When cadmium gallate [P-42m] is calculated with DFT-PBEsol, the bulk modulus is 96 GPa. When D019 Fe3Ga [P63/mmc] is calculated with DFT-r2SCAN, the field gradient Vzz (Fe) is 2.90 ×10²¹ V/m², the field gradient's asymmetry (Fe) is 0.13, the field gradient Vzz (Ga) is 0.17 ×10²¹ V/m², the field gradient's asymmetry (Ga) is 0.00, the quadrupole coupling size (Ga) is 0.699 MHz and the highest NQR line (Ga) is 0.349 MHz. We ran r2SCAN+rVV10 with HSE06 band edges on monolayer BiOBr on Ru(0001) (remark: this method failed a lab check: a barrier's change between two contacts, against spectra) and found that its hole barrier is 3.61 eV. We ran DFT-HSE06 on ErCrO4 [I4_122] (remark: 4f levels left out) and found that its theoretical least direct gap is 2.33 eV. When Al2CS [I-42d] is calculated with DFT-r2SCAN, the energy of formation is -0.72 eV per atom. When the (011) surface of KNH2SO3 [Pbcm] (ending in H over N, H (out of HO), O (out of HO), O, S, O and 2 K, from the bulk band edges) is calculated with DFT-HSE06, the surface electron affinity is 0.01 eV. When CoNi4 [R-3m] is calculated with DFT-r2SCAN, the net moment is 0.96 μB per atom. When a crystalline NiW gate on HfSiO4, with 7 interfacial O atoms per nm² is calculated with r2SCAN with HSE06 band edges (remark: a learned potential made the glass; doubtful), the hole barrier is 3.478 eV.